DFT results

bixbyite In2O3, fluorine–vacancy defect pair (F_O–V_O) / PBE0 / trap level Et − Ev (2+/3+) 2.55 eV / trap level Et − Ev (+/2+) 2.65 eV
MgTiNiIr (F-43m) / DFT-r2SCAN / Poisson's ratio σ 0.39 / mass per unit volume 9.52 g/cm³ / bulk modulus 168 GPa
monoclinic Mg4SSeTe2 (Cm) / HSEsol / atomic volume 28.3 Å³/atom
P21/m V2O5(001) on Fm-3m SnF3(111) / r²SCAN+rVV10 / work of separation 0.137 J/m2 / shortest interfacial contact distance 2.66 Å / dipole-induced potential shift at the interface 0.167 eV
NpO2Br (P21/m) / r²SCAN+rVV10 / number of electrons in occupied 4p states per Br atom 5.2 / Br 4p-band center vs. VBM (occupied states) -1.45 eV
monoclinic Rb2PbPuTe4 (P2/m) / r²SCAN+rVV10 / number of electrons in occupied 5f states per Pu atom 5.2 / Pu 5f-band center vs. VBM (occupied states) -1.34 eV / number of electrons in occupied 5s states per Te atom 1.7 / Te 5s-band center vs. VBM (occupied states) -10.03 eV / number of electrons in occupied 5p states per Te atom 4.6 / Te 5p-band center vs. VBM (occupied states) -1.48 eV
hexagonal Nb3VAu3 (P-6m2) / WC (remark: not the ground state) / magnetic moment per atom 0.24 Bohr magnetons per atom
cubic ordered Cd0.75Hg0.25S (Pm-3m) / r²SCAN+D3(BJ) / atomic volume 20.2 Å³/atom